formula	space group	method	remark	result
ordered Ta0.5Nb0.5O2	C2/m	r²SCAN	-	cell volume (24 atoms) 325.2 Å³
KRbNa2S2	P4mm	HSE	-	unit cell volume (6 atoms) 162.5 Å³
Ga2AlNAs2	Cm	r²SCAN	-	cell volume V (Z = 2) 218.9 Å³
ordered GaAs0.2Sb0.8	R3m	PET-OMAD-S (machine-learned potential)	-	unit cell volume (hexagonal axes, 30 atoms) 820.1 Å³
Ru2Si3	P21/c	r²SCAN	-	volume of the conventional unit cell (20 atoms) 274.2 Å³
TcAs4	C2/c	HSE	-	volume of the unit cell 1517 Å³; number of atoms in the cell 80
Gd3Ag2AuAl3	P-62m	r²SCAN	-	unit cell volume (9 atoms) 193.3 Å³
Hf2RuNi	Fm-3m	GGA-PBE	-	volume of the unit cell 268.1 Å³; number of formula units Z 4
CoPdSi2	P21/m	SevenNet-l3i5 (machine-learned potential)	-	volume of the unit cell 107.4 Å³; number of atoms in the cell 8
TiCoGe	P63/mmc	HSE	doubtful: a missing or small moment may come from starting with too little spin, or none	volume of the unit cell (6 atoms) 77.99 Å³
ordered Na1.5Li0.5O	Pn-3m	r²SCAN	-	conventional cell volume 151.2 Å³; number of atoms in the cell 12
TaVO5	P21/c	r2SCAN+U+rVV10	-	unit-cell volume (Z = 8) 887.0 Å³
K2SrSn4	I4/mcm	r²SCAN	-	unit cell volume (28 atoms) 1064 Å³
RbNa5I6	C2/m	r2SCAN+rVV10	-	cell volume V (Z = 2) 850.1 Å³; volume per atom 35.42 Å³
MgRuGa	Cmcm	r²SCAN	-	unit cell volume (12 atoms) 188.4 Å³; volume per atom 15.70 Å³
Os5Ru4As6	R3	GGA-PBEsol	-	unit cell volume (hexagonal axes, 45 atoms) 681.0 Å³
MnNbSb2	P-3m1	PET-OMat-S (machine-learned potential)	-	unit cell volume 83.83 Å³; number of atoms in the cell 4
Fe3RhPt2	P4/mmm	r²SCAN	-	conventional cell volume (Z = 1) 81.96 Å³
Mn2STe	I-42d	r2SCAN+rVV10	not the ground state	unit cell volume 425.7 Å³; number of formula units Z 4
Rb3Hg3Cl5	P2/m	r2SCAN+rVV10	-	unit-cell volume (11 atoms) 380.0 Å³
Sc2PbTe4	Pnma	PET-OMAD-S (machine-learned potential)	-	cell volume 824.7 Å³; number of atoms in the cell 28; volume per atom 29.45 Å³
IrNi	Pm-3m	r²SCAN	-	unit-cell volume 24.64 Å³; number of atoms in the cell 2
Ce5Sm3N8	R-3m	r²SCAN	-	unit cell volume (hexagonal axes) 780.0 Å³; number of atoms in the cell 48; volume per atom 16.25 Å³
HgBa2FeO4	P4/mmm	GGA-PBEsol	-	unit cell volume 144.9 Å³; number of formula units Z 1; volume per atom 18.11 Å³
AlInAs2	P3m1	GGA-PBEsol	-	unit cell volume 282.7 Å³; number of formula units Z 3
Nb6CoCu	Pm-3	r²SCAN	-	unit-cell volume 130.8 Å³; number of formula units Z 1
Sc4SnN2S	P-6m2	GGA-PBEsol	-	unit cell volume (8 atoms) 122.0 Å³
Mo4N3	C2/m	r²SCAN	-	volume of the unit cell (Z = 2) 151.9 Å³
Hg2Zn5S7	I-4m2	PET-MAD-S 1.6+D3(BJ) (machine-learned potential)	-	conventional cell volume (Z = 2) 586.4 Å³
Pb7BeSn8Te16	Cm	HSEsol	-	conventional cell volume 2063 Å³; number of formula units Z 2
Ce4Pa3UN8	R-3m	r²SCAN	-	cell volume (hexagonal axes) 752.6 Å³; number of formula units Z 3
BaTeS3	Pnma	r²SCAN	-	conventional cell volume (20 atoms) 582.2 Å³